Simulation summary

| formula | symmetry | theory | result |
|---|---|---|---|
| MgNi2B2 | I4/mmm, tetragonal | DFT-HSE06 | volume of the unit cell 97.56 Å³; number of atoms in the cell 10; volume per atom 9.756 Å³ |
| Ti2VTe4 | C2/m | r2SCAN+rVV10 | unit cell volume (Z = 2) 342.9 Å³ |
| CaH2F4 | Fddd, orthorhombic | PET-MAD-S 1.6 (machine-learned potential) | volume of the unit cell 589.3 Å³; number of formula units Z 8; volume per atom 10.52 Å³ |
| Ni2AuZn | Pmmn, orthorhombic | DFT-r2SCAN | volume of the unit cell 102.6 Å³; number of atoms in the cell 8 |
| Hf3Ta2O11 | P-1, triclinic | DFT-r2SCAN | volume of the conventional unit cell 186.1 Å³; number of atoms in the cell 16 |
| Ca3La3AlGa2Si3 | C2 | DFT-r2SCAN | conventional cell volume (Z = 2) 631.4 Å³; volume per atom 26.31 Å³ |
| TiAg2Al | P4mm, tetragonal | DFT-PBEsol | cell volume 64.56 Å³; number of atoms in the cell 4; volume per atom 16.14 Å³ |
| Sc4RhPd3 | P4/mmm, tetragonal | DFT-r2SCAN | unit cell volume 140.3 Å³; number of formula units Z 1 |